DFT results

According to r2SCAN+rVV10, Ca1 I2 (#164) has a mean phonon frequency (Ca) of 165 cm-1 and a mean phonon frequency (I) of 72 cm-1.

According to r2SCAN meta-GGA, CuGa5O8 (F-43m) has a mean phonon frequency of 359 cm-1, a Debye temperature of the mean phonon frequency of 689 K, a widest phonon gap of 44 cm-1, a zero point energy of 66.8 meV/atom and an isochoric specific heat at 298 K of 0.494 J/(g K).

At the r2SCAN meta-GGA level, NASICON-type AgZr2(PO4)3 shows a mean phonon frequency (Ag) of 48 cm-1, a mean phonon frequency (Zr) of 232 cm-1, a mean phonon frequency (P) of 652 cm-1 and a mean phonon frequency (O) of 495 cm-1.

At the r2SCAN meta-GGA level, Zr2NiRuBi2 (I-42d) shows a mean phonon frequency (Zr) of 166 cm-1, a mean phonon frequency (Ni) of 181 cm-1, a mean phonon frequency (Ru) of 175 cm-1 and a mean phonon frequency (Bi) of 109 cm-1.

At the r2SCAN meta-GGA level, Ce1 La1 N2 (#166) shows a mean phonon frequency (La) of 124 cm-1, a mean phonon frequency (Ce) of 134 cm-1 and a mean phonon frequency (N) of 275 cm-1.

According to r2SCAN meta-GGA, sodalite-type Ca4Al6O13 has a mean phonon frequency (Ca) of 218 cm-1, a mean phonon frequency (Al) of 491 cm-1 and a mean phonon frequency (O) of 468 cm-1.

At the r2SCAN meta-GGA level, Bi1 Lu1 O3 (#161) shows a mean phonon frequency (Lu) of 137 cm-1, a mean phonon frequency (Bi) of 102 cm-1 and a mean phonon frequency (O) of 371 cm-1.

According to r2SCAN+rVV10, LiBC2O4F2·2H2O (#14) has a mean phonon frequency (Li) of 360 cm-1, a mean phonon frequency (H) of 1691 cm-1, a mean phonon frequency (B) of 884 cm-1, a mean phonon frequency (C) of 970 cm-1, a mean phonon frequency (O) of 498 cm-1 and a mean phonon frequency (F) of 346 cm-1.